Compound & Symmetry & Case & Method & Remark & Result & measured \\
\hline
RbYMnWO$_6$ & #4 & - & r²SCAN+U+rVV10 & - & ΔE$_f$ -2.68 eV per atom & - \\
CaSn$_2$Te$_3$ & #164 & - & r²SCAN+rVV10 & - & computed band-gap energy 0.75 eV & - \\
Sc3NiC4 & Immm & Ti substituting for Sc (8-fold site), 1 in 12 & r2SCAN meta-GGA & - & a-axis lattice constant 3.413 angstrom; lattice parameter b 4.361 angstrom; c 11.79 angstrom; average bond length at the dopant site (8 nearest neighbors) 2.314 angstrom; volume change per atom -1.216 % & - \\
Ca$_3$Si$_8$P$_{14}$ & #14 & V$_{\mathrm{Ca}}$, Wyck. 4e, frac. coords 0.33 0.15 0.83, defect's lowest-energy growth limit & r²SCAN with HSE06 band edges & further charges may be stable & E$_{form}$ (E$_F$ at midgap) 1.32 eV & - \\
Rb$_4$KCu$_3$F$_{12}$ & #139 & - & r2SCAN meta-GGA & - & valence-band separation E$_{v1}$ − E$_{v2}$ within the VBM spin channel 0.00 eV & - \\
Cu$_2$HgPbS$_4$ & #121 & - & PET-MAD-S 1.6 (machine-learned potential) & - & V/N 22.2 Å³ per atom & - \\
MnFeAl$_2$ & #139 & double counting: fixed, bands: r2scan, kelvin: 600 & r²SCAN+DMFT at 600 K with a fixed double counting & - & magnetic-ion character at the poorer band edge in DMFT, set to 0 if gapless or if a wide band determines the gap 0.00 % & - \\
TlGeVCl$_6$ & #149 & - & r²SCAN+U+rVV10 & - & electron band mass 4.00 m0 & - \\
Zn$_2$P$_2$O$_7$ & #15 & - & DFT (PBEsol) & - & static k value 8.3 & static permittivity = 7.5 (α, ceramic, microwave frequency, sintered at 875 C) \\
BiTeS & C2/m & - & r²SCAN+rVV10 & - & Re ε$_r$ at 633 nm wavelength 13; optical dielectric constant (imaginary part, 633 nm) 7.4 & - \\
CsCuS & #63 & - & r2SCAN meta-GGA & - & wavenumber of the lowest-lying optical phonon at the Brillouin zone centre (negative if imaginary) 32.65 cm-1; ε$_∞$ (isotropic average) 3.897; static refractive index n(0) averaged over directions 1.974 & - \\
Sn$_4$Te$_3$S & #166 & - & r²SCAN+rVV10 & - & reflectivity for light of wavelength 450 nm 70 %; reflectivity for light of wavelength 550 nm 70 %; reflectivity for light of wavelength 633 nm 69 %; reflectivity for light of wavelength 650 nm 68 % & - \\